chalcopyrite SnMgAs2, bands: hse06, direction: fastest, kelvin: 600, field: 100, length: 50, height: 0.78
functional: ensemble Monte Carlo (on r2SCAN's valleys corrected by HSE06, with an input set by hand)
remark: with an input chosen by hand
maximum drift velocity of electrons at 600 K: 1.273 10⁷ cm/s
field at which electrons reach 90% of their maximum velocity at 600 K: 9.3 kV/cm
field at the electrons' peak velocity at 600 K: 13 kV/cm
fall of the electrons' velocity between the field of its maximum and twice that field at 600 K: 31 %
drift velocity of electrons at 100 kV/cm and 600 K: 0.39 10⁷ cm/s
mean energy of electrons at 100 kV/cm and 600 K: 0.818 eV